Simulation summary

formula  symmetry  theory  result
InGa3As2Bi2  Amm2  PET-MAD-S 1.6 (machine-learned potential)  unit-cell volume 460.1 Å³; number of atoms in the cell 16
C30H22N4O8  P-1  r²SCAN+rVV10  unit-cell volume 592.0 Å³; number of atoms in the cell 64
Pd2Si  Pnma  PBEsol  unit-cell volume (Z = 4) 167.6 Å³
Sc2FeAl4Si2  I4/mmm  r²SCAN  unit-cell volume (18 atoms) 298.8 Å³
tetraphosphorus pentasulfide  P1  r²SCAN+D4  unit-cell volume (Z = 1) 239.8 Å³; volume per atom 26.65 Å³
CaCu2P2  P-3m1  PBEsol  unit-cell volume (Z = 1) 84.06 Å³; volume per atom 16.81 Å³
Tl2MgSnS4  I-42m  r²SCAN+rVV10  unit-cell volume (16 atoms) 398.7 Å³
Cd3ZnPbSeTe4  C222  PET-OMat-S (machine-learned potential)  unit-cell volume 1434 Å³; number of atoms in the cell 40; volume per atom 35.84 Å³
LiPuO2(PO4)  P-1  r²SCAN+U  unit-cell volume 237.4 Å³; number of atoms in the cell 18
B6C  R-3m  vdW-DF-C09  unit-cell volume (hexagonal axes, 42 atoms) 329.4 Å³; volume per atom 7.844 Å³
wurtzite gallium monophosphide  -  r²SCANh  unit-cell volume 80.84 Å³; number of formula units Z 2; volume per atom 20.21 Å³
SrPaMo2O8  I-4  r²SCAN+U  unit-cell volume (Z = 2) 316.1 Å³